Computed values

Calculations on Mg₁₁GaSe₈S₄ [#1] with HSEsol yield a cell volume V of 1182 Å³, a number of atoms in the cell of 48 and a volume per atom of 24.63 Å³.
With DFT-r2SCAN, we obtain for Li₇PaO₆ [#1] a cell volume V of 141.8 Å³, a number of atoms in the cell of 14 and a volume per atom of 10.13 Å³.
With DFT-PBEsol, we obtain for Ti₂P₄S [#187] a cell volume V (Z = 1) of 147.6 Å³.
With PET-MAD-S 1.6+D3(BJ) (machine-learned potential), we obtain for B2 CsCl a cell volume V of 69.36 Å³ and a number of formula units Z of 1.
Calculations on GaNbC₂ [#186] with DFT-PBEsol yield a cell volume V of 106.4 Å³ and a number of atoms in the cell of 8.
With EAM (force field), we obtain for CoNi₂Ag [#166] a cell volume V (hexagonal axes, 12 atoms) of 154.8 Å³ and a volume per atom of 12.90 Å³.
With r2SCAN+SOC, we obtain for PtRh₂Ga [#65] a cell volume V (8 atoms) of 113.2 Å³ and a volume per atom of 14.15 Å³.
Calculations on YNiGa₅ [#123] with DFT-r2SCAN yield a cell volume V of 120.4 Å³, a number of formula units Z of 1 and a volume per atom of 17.20 Å³.